DFT results

Within r²SCAN+rVV10, BaHfBi2 in R-3m is found to have a nearest-neighbour bond length d(Hf–Bi) of 3.02 Å and a nearest-neighbour bond length d(Ba–Bi) of 3.48 Å.
kukharenkoite-(La) (Ba2La(CO3)3F) was studied in DFT (r2SCAN), where its nearest-neighbour bond length d(C–O) equals 1.27 Å, its nearest-neighbour bond length d(La–F) equals 2.43 Å, its nearest-neighbour bond length d(Ba–O) equals 2.68 Å and its nearest-neighbour bond length d(Ba–F) equals 2.72 Å.
Within DFT (r2SCAN), ZrRhPd in Cmmm is found to have a nearest-neighbour bond length d(Zr–Pd) of 2.75 Å, a NN Pd–Pd separation of 2.76 Å and a nearest-neighbour bond length d(Zr–Rh) of 2.76 Å.
GdPaMn4Si4 in P4/mmm was studied in DFT (r2SCAN), where its NN Si–Si separation equals 2.36 Å, its nearest-neighbour bond length d(Mn–Si) equals 2.45 Å, its nearest-neighbour bond length d(Pa–Si) equals 3.04 Å and its nearest-neighbour bond length d(Gd–Si) equals 3.06 Å.
Within DFT (r2SCAN), IrZnGa2 in Cmcm is found to have a nearest-neighbour bond length d(Ir–Ga) of 2.56 Å and a nearest-neighbour bond length d(Ir–Zn) of 2.62 Å.
sarrabusite (Pb5Cu(SeO3)4Cl4) was studied in r²SCAN+U, where its nearest-neighbour bond length d(Se–O) equals 1.68 Å, its nearest-neighbour bond length d(Cu–O) equals 2.00 Å, its nearest-neighbour bond length d(Pb–O) equals 2.46 Å, its nearest-neighbour bond length d(Cu–Cl) equals 2.67 Å and its nearest-neighbour bond length d(Pb–Cl) equals 2.94 Å.
K2Pu3S6 in C2/m was studied in r²SCAN+rVV10, where its nearest-neighbour bond length d(Pu–S) equals 2.74 Å and its nearest-neighbour bond length d(K–S) equals 3.21 Å.
Within DFT (r2SCAN), HfZr9Sn2 in P4/mmm is found to have a nearest-neighbour bond length d(Hf–Zr) of 3.13 Å, a nearest-neighbour bond length d(Zr–Sn) of 3.13 Å and a NN Zr–Zr separation of 3.13 Å.
Zr3Au4Ga2 in C2/m was studied in DFT (r2SCAN), where its nearest-neighbour bond length d(Au–Ga) equals 2.58 Å, its nearest-neighbour bond length d(Zr–Au) equals 2.98 Å and its nearest-neighbour bond length d(Zr–Ga) equals 2.99 Å.
Within r²SCAN+rVV10, C14H12Br2O2 in C2/c is found to have a nearest-neighbour bond length d(C–H) of 1.08 Å, a nearest-neighbour bond length d(C–O) of 1.36 Å, a NN C–C separation of 1.38 Å and a nearest-neighbour bond length d(C–Br) of 1.90 Å.
Within r²SCAN+rVV10, PbYSbI2 in P3m1 is found to have a nearest-neighbour bond length d(Y–Sb) of 3.04 Å, a nearest-neighbour bond length d(Y–I) of 3.17 Å, a nearest-neighbour bond length d(Pb–Sb) of 3.20 Å and a nearest-neighbour bond length d(Pb–I) of 3.26 Å.
Sr4Te3S in P2/c was studied in r²SCAN+rVV10, where its nearest-neighbour bond length d(Sr–S) equals 3.11 Å and its nearest-neighbour bond length d(Sr–Te) equals 3.22 Å.
Rb2FeSnBr6 in Immm was studied in r²SCAN+U+rVV10, where its nearest-neighbour bond length d(Fe–Br) equals 2.60 Å, its nearest-neighbour bond length d(Sn–Br) equals 2.88 Å and its nearest-neighbour bond length d(Rb–Br) equals 3.87 Å.
NiAuSi2 in P-3m1 was studied in DFT (r2SCAN), where its nearest-neighbour bond length d(Ni–Si) equals 2.30 Å and its nearest-neighbour bond length d(Ni–Au) equals 2.54 Å.
TiMnAu6 in C2/m was studied in DFT (r2SCAN), where its NN Au–Au separation equals 2.85 Å, its nearest-neighbour bond length d(Mn–Au) equals 2.86 Å and its nearest-neighbour bond length d(Ti–Au) equals 2.86 Å.
Within r²SCAN+U, BiFe2InO6 in R3 is found to have a nearest-neighbour bond length d(Fe–O) of 1.94 Å, a nearest-neighbour bond length d(In–O) of 2.17 Å and a nearest-neighbour bond length d(Bi–O) of 2.34 Å.
Within r²SCAN+rVV10, FrAlSe2 in C2/c is found to have a nearest-neighbour bond length d(Al–Se) of 2.39 Å and a nearest-neighbour bond length d(Fr–Se) of 3.80 Å.
Within r²SCAN+rVV10, FrSrSb in P4/nmm is found to have a nearest-neighbour bond length d(Sr–Sb) of 3.32 Å and a nearest-neighbour bond length d(Fr–Sb) of 3.89 Å.
Sr4Sb2O9 in P21/c was studied in DFT (r2SCAN), where its nearest-neighbour bond length d(Sb–O) equals 1.91 Å and its nearest-neighbour bond length d(Sr–O) equals 2.36 Å.
Within r²SCAN+rVV10, GeICl in Pnma is found to have a nearest-neighbour bond length d(Ge–Cl) of 2.33 Å and a nearest-neighbour bond length d(Ge–I) of 2.85 Å.
Cu2ZnO3 in Pmmn was studied in r²SCAN+U, where its nearest-neighbour bond length d(Cu–O) equals 1.93 Å and its nearest-neighbour bond length d(Zn–O) equals 2.02 Å.
La2CuAg2 in Amm2 was studied in DFT (r2SCAN), where its nearest-neighbour bond length d(Cu–Ag) equals 2.64 Å, its nearest-neighbour bond length d(La–Cu) equals 3.09 Å and its nearest-neighbour bond length d(La–Ag) equals 3.12 Å.
Li4Fe3V3W2O16 in P1 was studied in r²SCAN+U, where its nearest-neighbour bond length d(Li–O) equals 1.81 Å, its nearest-neighbour bond length d(W–O) equals 1.81 Å, its nearest-neighbour bond length d(Fe–O) equals 1.93 Å and its nearest-neighbour bond length d(V–O) equals 1.93 Å.
Ca2As in Cmcm was studied in r²SCAN+rVV10, where its nearest-neighbour bond length d(Ca–As) equals 2.94 Å.
Within DFT (r2SCAN), Li2SiAs2 in Ibam is found to have a nearest-neighbour bond length d(Si–As) of 2.37 Å and a nearest-neighbour bond length d(Li–As) of 2.58 Å.
RbP2Po in P21/m was studied in r²SCAN+rVV10, where its NN P–P separation equals 2.22 Å, its nearest-neighbour bond length d(P–Po) equals 2.61 Å and its nearest-neighbour bond length d(Rb–P) equals 3.51 Å.
MgZrCoRh in P4mm was studied in DFT (r2SCAN), where its nearest-neighbour bond length d(Zr–Co) equals 2.70 Å, its nearest-neighbour bond length d(Mg–Co) equals 2.74 Å and its nearest-neighbour bond length d(Zr–Rh) equals 2.76 Å.
Ca3NiCu in P21/m was studied in DFT (r2SCAN), where its NN Ni–Ni separation equals 2.28 Å, its nearest-neighbour bond length d(Ca–Ni) equals 2.86 Å and its nearest-neighbour bond length d(Ca–Cu) equals 3.01 Å.
Within DFT (r2SCAN), Y3NiB7 in Cmcm is found to have a NN B–B separation of 1.72 Å, a nearest-neighbour bond length d(Ni–B) of 2.25 Å and a nearest-neighbour bond length d(Y–B) of 2.61 Å.
Sr2Pt2Ga3Sn in Cm was studied in DFT (r2SCAN), where its nearest-neighbour bond length d(Pt–Ga) equals 2.58 Å, its nearest-neighbour bond length d(Pt–Sn) equals 2.72 Å and its nearest-neighbour bond length d(Sr–Pt) equals 3.11 Å.
Within DFT (r2SCAN), Nb2VRh in P42/mmc is found to have a NN Nb–Nb separation of 2.51 Å, a NN V–V separation of 2.51 Å and a nearest-neighbour bond length d(Nb–Rh) of 2.80 Å.
Ca2Cu3Al in P63/mmc was studied in DFT (r2SCAN), where its nearest-neighbour bond length d(Cu–Al) equals 2.62 Å and its nearest-neighbour bond length d(Ca–Cu) equals 3.04 Å.